Formula & Space group & Method & Result \\
\hline
Fe$_{2}$CoGaC & C2/m & r²SCAN & Fe-3d N(E$_{F}$) per eV per Fe atom 0.55; Co-3d N(E$_{F}$) per eV per Co atom 1.04; Ga-4s N(E$_{F}$) per eV per Ga atom 0.022; Ga-4p N(E$_{F}$) per eV per Ga atom 0.13; C-2p N(E$_{F}$) per eV per C atom 0.11 \\
Zn$_{2}$InSn$_{2}$ & P4/mbm & r²SCAN & Zn-3d N(E$_{F}$) per eV per Zn atom 0.009; In-5s N(E$_{F}$) per eV per In atom 0.12; In-5p N(E$_{F}$) per eV per In atom 0.30; Sn-5s N(E$_{F}$) per eV per Sn atom 0.065; Sn-5p N(E$_{F}$) per eV per Sn atom 0.42 \\
WFe$_{4}$Ru & F-43m & r²SCAN & W-5d N(E$_{F}$) per eV per W atom 1.07; Fe-3d N(E$_{F}$) per eV per Fe atom 0.88; Ru-4d N(E$_{F}$) per eV per Ru atom 1.21 \\
Mn6Ga5 & C2/m & r²SCAN & Mn-3d N(E$_{F}$) per eV per Mn atom 0.67; Ga-4s N(E$_{F}$) per eV per Ga atom 0.040; Ga-4p N(E$_{F}$) per eV per Ga atom 0.25 \\
LaIr4Zn & P-6m2 & r²SCAN & La-5d N(E$_{F}$) per eV per La atom 0.22; La-4f N(E$_{F}$) per eV per La atom 0.071; Ir-5d N(E$_{F}$) per eV per Ir atom 0.91; Zn-3d N(E$_{F}$) per eV per Zn atom 0.015 \\
Ir$_{2}$ZrIn & Pmmm & r²SCAN & Ir-5d N(E$_{F}$) per eV per Ir atom 0.22; Zr-4d N(E$_{F}$) per eV per Zr atom 0.26; In-5s N(E$_{F}$) per eV per In atom 0.029; In-5p N(E$_{F}$) per eV per In atom 0.14 \\
SmZn$_{12}$ & I4/mmm & r²SCAN & Sm-5d N(E$_{F}$) per eV per Sm atom 0.52; Zn-3d N(E$_{F}$) per eV per Zn atom 0.005 \\
Pd$_{2}$MnIn & P4/mmm & r²SCAN & Pd-4d N(E$_{F}$) per eV per Pd atom 0.20; Mn-3d N(E$_{F}$) per eV per Mn atom 0.20; In-5s N(E$_{F}$) per eV per In atom 0.085; In-5p N(E$_{F}$) per eV per In atom 0.39 \\
Cu$_{4}$Au$_{3}$In & Pmma & r²SCAN & Cu-3d N(E$_{F}$) per eV per Cu atom 0.093; Au-5d N(E$_{F}$) per eV per Au atom 0.083; In-5s N(E$_{F}$) per eV per In atom 0.11; In-5p N(E$_{F}$) per eV per In atom 0.45 \\
LaNiRhGa & R3m & r²SCAN & La-5d N(E$_{F}$) per eV per La atom 0.50; La-4f N(E$_{F}$) per eV per La atom 0.064; Ni-3d N(E$_{F}$) per eV per Ni atom 0.45; Rh-4d N(E$_{F}$) per eV per Rh atom 0.35; Ga-4s N(E$_{F}$) per eV per Ga atom 0.030; Ga-4p N(E$_{F}$) per eV per Ga atom 0.38 \\
CaNiAl$_{2}$ & Cmcm & r²SCAN & Ca-3d N(E$_{F}$) per eV per Ca atom 0.38; Ni-3d N(E$_{F}$) per eV per Ni atom 0.33; Al-3p N(E$_{F}$) per eV per Al atom 0.42 \\
V$_{3}$SiN & Cmcm & r²SCAN & V-3d N(E$_{F}$) per eV per V atom 0.83; Si-3p N(E$_{F}$) per eV per Si atom 0.057; N-2p N(E$_{F}$) per eV per N atom 0.088 \\